Crystal & Space group & Theory & Elastic constant C44 [GPa] & Poisson's ratio (Hill average) & Longitudinal speed of sound in a polycrystal [km/s] & Transverse speed of sound in a polycrystal [km/s] & Elastic Debye temperature [K] \\
\hline
Heusler ScPd2Al & Fm-3m & PBEsol & 57.93 & 0.368 & 5.175 & 2.366 & 317.2 \\